[r²SCAN + SOC] hexagonal rubidium trifluorozincate, electrons in the conduction band: Seebeck coefficient (1e+18 cm⁻³ doping, 600 K) = -484 μV K⁻¹, Seebeck coefficient (1e+19 cm⁻³ doping, 600 K) = -289 μV K⁻¹, Seebeck coefficient (1e+20 cm⁻³ doping, 600 K) = -122 μV K⁻¹
[HSE06 + SOC] AgBS2 (space group R3c), holes: Seebeck coefficient (1e+18 cm⁻³ doping, 600 K) = 683 μV K⁻¹, Seebeck coefficient (1e+19 cm⁻³ doping, 600 K) = 485 μV K⁻¹, Seebeck coefficient (1e+20 cm⁻³ doping, 600 K) = 287 μV K⁻¹, Seebeck coefficient (1e+21 cm⁻³ doping, 600 K) = 101 μV K⁻¹
[HSE06 + SOC] orthorhombic zirconium(IV) molybdate, p-type carriers: Seebeck coefficient (1e+18 cm⁻³ doping, 600 K) = 779 μV K⁻¹, Seebeck coefficient (1e+19 cm⁻³ doping, 600 K) = 581 μV K⁻¹, Seebeck coefficient (1e+20 cm⁻³ doping, 600 K) = 382 μV K⁻¹, Seebeck coefficient (1e+21 cm⁻³ doping, 600 K) = 187 μV K⁻¹
[HSE06 + SOC] Cd2UO5 (space group C2/c), electrons (remark: The electrons are so heavy that they may hop rather than move in bands, which the calculation assumes): Seebeck coefficient (1e+18 cm⁻³ doping, 600 K) = -813 μV K⁻¹, Seebeck coefficient (1e+19 cm⁻³ doping, 600 K) = -614 μV K⁻¹, Seebeck coefficient (1e+20 cm⁻³ doping, 600 K) = -415 μV K⁻¹, Seebeck coefficient (1e+21 cm⁻³ doping, 600 K) = -212 μV K⁻¹
[HSE06] LiErO2 (space group P2_1/c, #14), p-type carriers: Seebeck coefficient (1e+18 cm⁻³ doping, 600 K) = 810 μV K⁻¹, Seebeck coefficient (1e+19 cm⁻³ doping, 600 K) = 611 μV K⁻¹, Seebeck coefficient (1e+20 cm⁻³ doping, 600 K) = 413 μV K⁻¹, Seebeck coefficient (1e+21 cm⁻³ doping, 600 K) = 216 μV K⁻¹
[r²SCAN + SOC] CdSbP (space group C2, #5), p-type carriers (remark: The undoped crystal's own electrons and holes change the coefficient by 10 μV/K or more up to 10¹⁸ per cm³ at 600 K and up to 10¹⁹ at 900 K, and the second set's often at heavier doping and lower temperature too. Those values hang on the gap, and on giving electrons and holes the same relaxation time. r2SCAN usually makes a gap too narrow. HSE06 gives these bands a gap of 0.69 eV): Seebeck coefficient (1e+18 cm⁻³ doping, 600 K) = 482 μV K⁻¹, Seebeck coefficient (1e+19 cm⁻³ doping, 600 K) = 374 μV K⁻¹, Seebeck coefficient (1e+20 cm⁻³ doping, 600 K) = 196 μV K⁻¹, Seebeck coefficient (1e+21 cm⁻³ doping, 600 K) = 70 μV K⁻¹
[HSE06 + SOC] cubic yttrium oxide fluoride (space group F-43m, #216), electrons in the conduction band: Seebeck coefficient (1e+18 cm⁻³ doping, 600 K) = -769 μV K⁻¹, Seebeck coefficient (1e+19 cm⁻³ doping, 600 K) = -571 μV K⁻¹, Seebeck coefficient (1e+20 cm⁻³ doping, 600 K) = -374 μV K⁻¹, Seebeck coefficient (1e+21 cm⁻³ doping, 600 K) = -188 μV K⁻¹
[HSE06 + SOC] Ca4SeS3 (space group P4/mmm), electrons: Seebeck coefficient (1e+18 cm⁻³ doping, 600 K) = -583 μV K⁻¹, Seebeck coefficient (1e+19 cm⁻³ doping, 600 K) = -386 μV K⁻¹, Seebeck coefficient (1e+20 cm⁻³ doping, 600 K) = -196 μV K⁻¹, Seebeck coefficient (1e+21 cm⁻³ doping, 600 K) = -62 μV K⁻¹
[HSE06 + SOC] CsTeF5 (space group Pnma), electrons: Seebeck coefficient (1e+18 cm⁻³ doping, 600 K) = -592 μV K⁻¹, Seebeck coefficient (1e+19 cm⁻³ doping, 600 K) = -395 μV K⁻¹, Seebeck coefficient (1e+20 cm⁻³ doping, 600 K) = -206 μV K⁻¹, Seebeck coefficient (1e+21 cm⁻³ doping, 600 K) = -58 μV K⁻¹
[r²SCAN + SOC] Ca3TeS2 (space group P-3m1, #164), electrons in the conduction band: Seebeck coefficient (1e+18 cm⁻³ doping, 600 K) = -589 μV K⁻¹, Seebeck coefficient (1e+19 cm⁻³ doping, 600 K) = -392 μV K⁻¹, Seebeck coefficient (1e+20 cm⁻³ doping, 600 K) = -202 μV K⁻¹, Seebeck coefficient (1e+21 cm⁻³ doping, 600 K) = -62 μV K⁻¹
[HSE06 + SOC] Sr2Pd3O8 (space group R-3m, #166), p-type carriers: Seebeck coefficient (1e+18 cm⁻³ doping, 600 K) = 727 μV K⁻¹, Seebeck coefficient (1e+19 cm⁻³ doping, 600 K) = 529 μV K⁻¹, Seebeck coefficient (1e+20 cm⁻³ doping, 600 K) = 332 μV K⁻¹, Seebeck coefficient (1e+21 cm⁻³ doping, 600 K) = 146 μV K⁻¹
[r²SCAN + SOC] Be2PN3 (space group Cmc2_1, #36), p-type carriers: Seebeck coefficient (1e+18 cm⁻³ doping, 600 K) = 666 μV K⁻¹, Seebeck coefficient (1e+19 cm⁻³ doping, 600 K) = 468 μV K⁻¹, Seebeck coefficient (1e+20 cm⁻³ doping, 600 K) = 277 μV K⁻¹, Seebeck coefficient (1e+21 cm⁻³ doping, 600 K) = 138 μV K⁻¹
[HSE06 + SOC] Sr4(CN2)N2 (space group Pnma, #62), electrons in the conduction band: Seebeck coefficient (1e+18 cm⁻³ doping, 600 K) = -484 μV K⁻¹, Seebeck coefficient (1e+19 cm⁻³ doping, 600 K) = -289 μV K⁻¹, Seebeck coefficient (1e+20 cm⁻³ doping, 600 K) = -117 μV K⁻¹